PBEsol predicts that MgSO$_4$ [F$\bar{4}$3m] has a unit cell volume (24 atoms) of 476.2 Å³ and a volume per atom of 19.84 Å³.
HSE06 gives Sr$_7$Sn$_{23}$Sb$_2$O$_{32}$ [P1] a unit cell volume (64 atoms) of 1213 Å³ and a volume per atom of 18.95 Å³.
PET-OMat-S (machine-learned potential) predicts that NiCu$_2$Zn$_3$ [P$\bar{3}$m1] has a unit cell volume (12 atoms) of 151.5 Å³.
r²SCAN predicts that YPt$_2$NiGa$_4$ [R$\bar{3}$m] has a unit cell volume (hexagonal axes, Z = 3) of 393.3 Å³.
PET-OMAD-S (machine-learned potential) gives BaRh$_3$Ge$_2$ [P6/mmm] a unit cell volume of 107.3 Å³, a number of formula units Z of 1 and a volume per atom of 17.89 Å³.
PBEsol predicts that Ag2 Ge1 Hg1 O4 [Fmm2] has a unit cell volume (Z = 4) of 478.2 Å³.
PBEsol predicts that Mg$_6$GeO$_8$ [Fm$\bar{3}$m] has a unit cell volume of 592.7 Å³, a number of atoms in the cell of 60 and a volume per atom of 9.879 Å³.
r²SCAN gives Sc$_4$AuC$_2$ [Cmcm] a unit cell volume of 465.1 Å³, a number of atoms in the cell of 28 and a volume per atom of 16.61 Å³.
r²SCAN gives HfTa$_7$Fe$_{10}$Sb$_8$ [R3m] a unit cell volume (hexagonal axes) of 1292 Å³, a number of atoms in the cell of 78 and a volume per atom of 16.57 Å³.
PBEsol predicts that Mo$_3$Ag$_2$Cu$_3$ [Amm2] has a unit cell volume of 231.9 Å³ and a number of atoms in the cell of 16.
mBEEF predicts that AuSn$_2$ [C2/m] (remark: doubtful: it relaxed to a cell whose proportions differ from the given one's by over 8%) has a unit cell volume of 280.5 Å³ and a number of atoms in the cell of 12.
r²SCAN+rVV10 gives WTaSe3Te [P3m1] a unit cell volume (6 atoms) of 136.8 Å³ and a volume per atom of 22.79 Å³.
EAM (force field) gives AgAu [R-3m] a unit cell volume (hexagonal axes) of 100.6 Å³ and a number of formula units Z of 3.
r²SCAN gives Nb$_4$C$_3$ [R3m] a unit cell volume (hexagonal axes, Z = 3) of 262.6 Å³.
PBE+U gives SbNi$_7$O$_{12}$ [Cm] a unit cell volume of 398.4 Å³ and a number of atoms in the cell of 40.
PBEsol predicts that CaZnSi [I4$_1$md] has a unit cell volume (12 atoms) of 246.3 Å³.
PET-OMat-S (machine-learned potential) gives Ta2Nb2CN [P3m1] a unit cell volume (6 atoms) of 83.60 Å³.
HSE06 gives wolframite NiWO$_4$ a unit cell volume (Z = 2) of 128.3 Å³ and a volume per atom of 10.69 Å³.
r²SCAN gives MgGa$_2$SnN$_4$ [I$\bar{4}$2m] a unit cell volume (Z = 2) of 201.4 Å³.
r²SCAN predicts that Ca$_4$TeSI$_2$ [P2/m] has a unit cell volume (8 atoms) of 241.1 Å³ and a volume per atom of 30.13 Å³.
LDA gives InHgBi$_2$Sb$_2$ [Pm] a unit cell volume of 171.5 Å³ and a number of atoms in the cell of 6.
r²SCAN predicts that Y$_2$C [R$\bar{3}$m] has a unit cell volume (hexagonal axes) of 208.5 Å³ and a number of atoms in the cell of 9.
PBE predicts that fcc Ir [Fm-3m] has a unit cell volume of 57.93 Å³ and a number of atoms in the cell of 4.
SevenNet-l3i5 (machine-learned potential) gives ZrPt$_2$NiGe$_4$ [Pm] a unit cell volume of 135.1 Å³, a number of atoms in the cell of 8 and a volume per atom of 16.89 Å³.
r²SCAN gives Sc$_3$Hf$_3$Pd$_2$Al$_4$ [F$\bar{4}$3m] a unit cell volume (Z = 8) of 1801 Å³.
PBE predicts that B1-MoN [Fm-3m] has a unit cell volume (Z = 4) of 81.38 Å³.
optB86b-vdW predicts that BaCuSeF [P4/nmm] has a unit cell volume of 161.3 Å³ and a number of formula units Z of 2.
r²SCAN+rVV10 gives TaNiCu$_4$ [F$\bar{4}$3m] a unit cell volume of 291.6 Å³ and a number of formula units Z of 4.
r²SCAN gives LaNi$_4$B [P6/mmm] a unit cell volume (12 atoms) of 154.6 Å³.
HSE06+D3(BJ) predicts that As$_2$OS$_2$ [P4/nmm] has a unit cell volume of 159.0 Å³ and a number of formula units Z of 2.
PET-OMAD-S (machine-learned potential) predicts that CsAsBr$_4$ [Cmmm] has a unit cell volume (Z = 2) of 474.7 Å³.
r²SCAN gives CrTiS$_2$ [P2$_1$/m] a unit cell volume (8 atoms) of 124.3 Å³.